Computed values

Within the study of a defect (r2SCAN, against HSE06's band edges), a Rh-for-Ge substitution in ordered Ge0.5Si0.5S2 [I-4, tetragonal] is found to have an E_f(defect) at EF = (EV + EC)/2 for the most favorable chemical potentials of 2.42 eV.

Within the study of a defect (r2SCAN, against HSE06's band edges, with one trapped carrier's self-interaction removed), Na on Sr's site in SrSiN2 [P21/c] is found to have an E_f(defect) at EF = (EV + EC)/2 for the most favorable chemical potentials of 0.28 eV.